Computed values

Within DFT-PBEsol, TaTi₂W₅ [P4₂/mmc, No. 131] is found to have a unit-cell volume (Z = 2) of 251.9 Å³.

Li2PbGeSe4 [I-4] was studied in RPBE, where its unit-cell volume equals 488.8 Å³ and its number of atoms in the cell equals 16.

Within DFT-r2SCAN, C₂Sc₃ [R3̄m, No. 166] is found to have a unit-cell volume (hexagonal axes, Z = 3) of 252.5 Å³.

Be₄CdS₂Se₃ [Imm2, No. 44] was studied in PET-MAD-S 1.6 (machine-learned potential), where its unit-cell volume equals 358.6 Å³ and its number of atoms in the cell equals 20.

cubic O₃PbTi was studied in DFT-r2SCAN, where its unit-cell volume (Z = 1) equals 60.62 Å³.

BrCsF₂ [P6₃/mmc, No. 194] was studied in DFT-PBEsol, where its unit-cell volume equals 246.4 Å³ and its number of formula units Z equals 2.

Within DFT-PBEsol, Ga3AsSb2 [Imm2] is found to have a unit-cell volume of 319.5 Å³, a number of atoms in the cell of 12 and a volume per atom of 26.63 Å³.

Within MACE-MPA-0 (machine-learned potential), HfSi7C8 [P3m1] is found to have a unit-cell volume of 180.4 Å³ and a number of formula units Z of 1.